{"compound": "Fm-3m ScSb(100) on P213 ZrOS(100)", "method": "r²SCAN+rVV10", "shortest distance across [Å]": 2.06, "interface dipole [eV]": -0.44}
{"compound": "P63/mmc hafnium (10-11)/P-4m2 AlInP2 (100) [zincblende (110)] interface", "method": "r²SCAN+rVV10", "shortest distance across [Å]": 2.69, "interface dipole [eV]": -0.26}
{"compound": "I4/mmm TiAl3(112) on Pnma LaCrO3(001)", "method": "r²SCAN+rVV10", "shortest distance across [Å]": 1.81, "interface dipole [eV]": 0.570}
{"compound": "I4/mmm In(101) on I4/mmm Bi2O2Se(112)", "method": "r²SCAN+rVV10", "shortest distance across [Å]": 2.33, "interface dipole [eV]": 0.236}
{"compound": "Fm-3m thorium mononitride (100)/Pnma dicalcium stannide (001) interface", "method": "r²SCAN+rVV10", "shortest distance across [Å]": 2.52, "interface dipole [eV]": -0.182}
{"compound": "R3c BiAlO3 (11-20)/P-4m2 CdZnTe2 (100) [zincblende (110)] interface", "method": "r²SCAN+rVV10", "shortest distance across [Å]": 1.91}
{"compound": "Fm-3m lanthanum bismuthide (100)/I213 Hg3S2Cl2 (100) interface", "method": "r²SCAN+rVV10", "shortest distance across [Å]": 2.75, "interface dipole [eV]": -1.00}
{"compound": "F-43m gallium antimonide (100)/F-43m cadmium selenide (100) interface, fit 3", "method": "r²SCAN+rVV10", "shortest distance across [Å]": 2.56}